DFT results

C10H13Cl2N3O4 (P-1) by r2SCAN+rVV10 => formation energy -0.40 eV/atom
NaVSi2O6 pyroxene by r2SCAN => formation energy -2.84 eV/atom
TlMnTeO6 (P312) by r2SCAN => formation energy -1.31 eV/atom
AlRh2O6 (P42/mnm) by r2SCAN => formation energy -1.52 eV/atom
BaMgAg2Au (Imm2) by HSE06 => formation energy -0.35 eV/atom
TaCoAs (P-62m) by r2SCAN => formation energy -0.29 eV/atom
ordered AgMg2.5Cd1.5I9 (C2) by r2SCAN+rVV10 => formation energy -0.91 eV/atom
Lu4N2S2Se (C2/m) by PET-MAD-S 1.6 (machine-learned potential) => formation energy -2.12 eV/atom